Crystal	Symmetry	Case	Method	Remark	Result
AgPS3	C2/m	-	r2SCAN meta-GGA	-	cv at 298 K 0.459 J/(g K)
pyrochlore Y2Hf2O7	-	-	r2SCAN meta-GGA	-	ΔHf -3.83 eV per atom
α-Sr2V2O7	P-1	holes	r2SCAN + spin-orbit coupling	The holes are so heavy that they may hop rather than move in bands, which the calculation assumes	max. power factor/τ (T = 300 K) 2.1 ×10¹⁰ W/(m K² s)
orthorhombic Ta2Nb3O12	Pbcn	-	r2SCAN meta-GGA	-	tantalum 5d density of states at the Fermi energy per eV per tantalum atom 1.17; niobium 4d density of states at the Fermi energy per eV per niobium atom 0.80; oxygen 2p density of states at the Fermi energy per eV per oxygen atom 0.041
orthorhombic GaAlNP	Pmc2_1	9 GPa	r2SCAN meta-GGA	-	longest Al–X distance (X = first-shell neighbor) 1.867 Å; volumetric strain -6.022 %
I-42d CuBS2(101) on P42/nmc HfO2(001)	-	-	r2SCAN+rVV10 with HSE06 band edges	-	VBO (CuBS2 relative to HfO2) 3.38 eV; CBO (CuBS2 relative to HfO2) -0.184 eV
monoclinic LiTi2O4	C2/m	-	r2SCAN+U	-	shear modulus μ 68.2 GPa; Young's modulus E 178 GPa; Poisson coefficient 0.30; D_calc 3.66 g/cc; incompressibility K 151 GPa; universal anisotropic index 0.97
monoclinic In2Ga2Al2AsN5	C2	-	PET-MAD-S 1.6 (machine-learned potential)	-	V/N 13.9 Å³ per atom